{"formula": "SrMn2(PO4)2", "sg": "R-3", "xc": "r²SCAN + spin-orbit coupling", "magnetocrystalline anisotropy constant [MJ/m³]": 0.18, "magneto-crystalline anisotropy energy E_MCA [meV per magnetic atom]": 0.087}
{"formula": "Cs2H2Te", "sg": "C2/c", "xc": "DFT (PBEsol)", "computed energy band gap [eV]": 2.65}